crystal, symmetry, case, theory, remark, result
K2MoF5, P4/mmm, -, DSH, not the ground state, largest spin moment on one atom 2.657 μB
magnesium vanadium sulfide MgVS2, C2/m, -, PBEsol, "doubtful: differences from other cells or methods may come from unequal k-meshes, smearings or other settings", largest spin moment on one atom 2.257 μB
β-Co2P2O7, -, "(110) slab, 15.0 Å film", HSE12, -, largest spin moment on one atom 2.753 μB
K2SrNiN6O12, Fm-3, -, PBEsol, -, largest spin moment on one atom 1.325 μB
iron niobium fluoride FeNbF6, Fm-3m, at 6 GPa, r²SCAN, -, largest spin moment on one atom 3.679 μB
MnS6F2, C2/m, -2.4% biaxial strain in the (010) plane, HSE06, -, largest spin moment on one atom 4.233 μB
calcium molybdenum oxide CaMo2O4, I41/amd, "+3.6% uniaxial strain along [100], other dimensions held", SOGGA11, -, "largest spin moment on one atom 1.309 μB; energy relative to the unstrained cell 13.57 meV/atom; uniaxial stress, positive in tension 10.96 GPa"
titanium vanadium niobium oxide TiV2NbO8, P2/m, at 7.5 GPa, HSE06, -, largest spin moment on one atom 1.400 μB